Computed values

Ba2HfTe4 [P21/m] by r2SCAN+rVV10 → 11 component of the elastic stiffness tensor in Voigt notation 41.7 GPa, 12 component of the elastic stiffness tensor in Voigt notation 12.9 GPa, 13 component of the elastic stiffness tensor in Voigt notation 23.0 GPa, 22 component of the elastic stiffness tensor in Voigt notation 37.7 GPa, 23 component of the elastic stiffness tensor in Voigt notation 14.0 GPa, 33 component of the elastic stiffness tensor in Voigt notation 52.8 GPa
α-SnSe [Pnma, orthorhombic], magnesium substituting for tin, growth conditions most conducive to defect formation by r2SCAN+rVV10 with HSE06 band edges → E_f(q = 0, EF = E_VBM) 0.91 eV
triclinic Sr₃PtN₂S₂ [P1, triclinic] by DFT-r2SCAN → cell volume per atom 24.5 Å^3/atom
tetragonal OsGa₃ [P4₂/mnm, tetragonal], boron substituting for gallium, Wyckoff 4c, x = 0, y = 0.5, z = 0, in the chemical potential limit that most favors the defect by r2SCAN with HSE06 band edges → formation energy with the Fermi level at midgap 1.27 eV
rhombohedral PdCoO₂(0001) deposited on orthorhombic ZrO₂(210) by r2SCAN+rVV10 (remark: this method failed a lab check: work of separation) → ideal work of separation 2.25 J m-2
Tb4Bi3 [I-43d] by r2SCAN+rVV10 (remark: 4f moments left out) → logarithmic volume derivative of the magnetic moment 1.60, bulk modulus (K) 64.5 GPa
W(110) on Ta2O5(110) (B-type pentoxide structure) by r2SCAN+rVV10 (remark: this method failed a lab check: a work of adhesion's change between two substrates) → ideal work of separation 1.66 J m-2, work of adhesion (capped at twice the metal surface energy) 1.66 J m-2, wetting angle 125 degrees
Ti4Zn2O [Fd-3m] by DFT-r2SCAN → bulk modulus K 151 GPa
rhombohedral Sc₄PtZn₂Ga [R3̄m, rhombohedral] by DFT-r2SCAN → bulk modulus K 98 GPa
hexagonal Zr₆Si₂P [P6̄2m, hexagonal] by DFT-r2SCAN → reflectance at 450 nm 41 %, reflectance at 550 nm 55 %, reflectance at 633 nm 62 %, reflectance at 650 nm 61 %
monoclinic BiRuO₄ [C2/c, monoclinic], (301) face, BiRuO₄-terminated, with BiRuO₄ beneath, from the bulk band edges by DFT-HSE06 → surface ionisation energy 6.92 eV
γ-LiBO₂, magnesium substituting for lithium by r2SCAN with HSE06 band edges (remark: further charges may be stable) → number of unpaired electrons (q = +1) 0.00, number of unpaired electrons (q = 0) 1
orthorhombic LaIr₂Ga₃ [Cmcm, orthorhombic] by DFT-r2SCAN → unscreened intraband plasma energy 4.09 eV, minimum unscreened plasma energy over polarizations 3.63 eV, lowest-energy plasmon 14.24 eV, quasi-static Q_LSPR (−ε1/ε2) at 633 nm 0.31, total solar absorptance of an opaque surface 43 %, visible light transmission (VLT) through a 10 nm film 32 %
tetragonal Mg₄Au₅Zn [P4/mmm, tetragonal] by DFT-r2SCAN → ρλ along the worst axis 11.1 ×10⁻¹⁶ Ω m²
monoclinic Tl₃NdPm₂S₆ [C2/m, monoclinic] by r2SCAN+rVV10 → number of electrons in occupied 6s states per Tl atom 1.9, occupied Tl 6s band center relative to the valence band maximum -4.48 eV, number of electrons in occupied 6p states per Tl atom 0.9, number of electrons in occupied 5d states per Nd atom 1.8, number of electrons in occupied 5d states per Pm atom 1.8, number of electrons in occupied 3p states per S atom 4.7
IrBr2Cl6 [C2/c] by DFT-HSE06 → computed Eg^dir 0.98 eV
cubic Er₂MgSe₄ [Fd3̄m, cubic], vacant selenium site by DFT-HSE06 (remark: further charges may be stable; 4f levels left out) → transition level ε(+2/0) measured from the VBM 1.99 eV, transition level ε(+2/0) measured down from the CBM 0.19 eV
trigonal Rb₂LiIrI₆ [P3̄m1, trigonal] by DFT-HSE06 → cell volume per atom 40.3 Å^3/atom
orthorhombic Zr₅Al [Cmmm, orthorhombic] by DFT-r2SCAN → enthalpy of formation -0.17 eV per atom
C6H34B20N2O2 [P-1] by r2SCAN+rVV10 shifted to the HSE06 gap → long-wavelength refractive index 1.79, high-frequency relative permittivity 3.20, n(589 nm) 1.83, optical birefringence (λ → ∞) 0.189, 589 nm birefringence 0.225, Abbe no. 26
ZnRuSbO6 [P42nm] by DFT-r2SCAN → average on-site harmonic force constant for zinc 146 N/m, average on-site harmonic force constant for ruthenium 546 N/m, average on-site harmonic force constant for antimony 497 N/m, average on-site harmonic force constant for oxygen 226 N/m
orthorhombic Ba₂CoO₄ [Pnma, orthorhombic] by DFT-HSE06 → computed bandgap energy 3.19 eV
trigonal CaAl₂SiGeO₈ [P3, trigonal] by DFT-PBEsol → shear sound speed (polycrystalline) 3.654 km/s, Debye temperature from elastic constants 514.3 K
tetragonal GdTaSbO [P4/nmm, tetragonal] by SevenNet-l3i5 (machine-learned potential) → second-order elastic constant C11 134.4 GPa, second-order elastic constant C12 135.5 GPa, second-order elastic constant C13 76.40 GPa, second-order elastic constant C33 73.29 GPa, second-order elastic constant C44 41.68 GPa